Task: estimate the PET-MAD-S 1.6 (machine-learned potential) result for B3 In1 P2 Sb2 (P$\bar{4}$m2) (remark: without LO-TO splitting).
Answer: top zone-centre optical mode 671 cm⁻¹

Task: estimate the r²SCAN+rVV10 result for CH$_2$N$_4$ (P1) (remark: without LO-TO splitting).
Answer: top zone-centre optical mode 3286 cm⁻¹

Q: What does PET-OMAD-S+D3(BJ) (machine-learned potential) give for LiZnAsO4 (I-4) (remark: without LO-TO splitting)?
A: The top zone-centre optical mode is 795 cm⁻¹.

Q: What does r2SCAN give for Ba2 C4 Ca1 O12 Sr1 (Pm) (remark: without LO-TO splitting)?
A: The top zone-centre optical mode is 1528 cm⁻¹.

Q: What does HSE03 give for Ba1 Ni1 (P6$_3$/mmc) (remark: without LO-TO splitting)?
A: The top zone-centre optical mode is 213 cm⁻¹.

Q: What does r2SCAN give for Ba3Nb2O2(PO4)4 (P-1) (remark: without LO-TO splitting)?
A: The top zone-centre optical mode is 1170 cm⁻¹.

Q: What does PBEsol give for Ag1 Hg2 Lu1 S2 Se2 (Cm) (remark: without LO-TO splitting)?
A: The top zone-centre optical mode is 293 cm⁻¹.

Task: estimate the r²SCAN+D4 result for Ca1 Cu2 S4 Si1 (I$\bar{4}$2m) (remark: without LO-TO splitting).
Answer: top zone-centre optical mode 524 cm⁻¹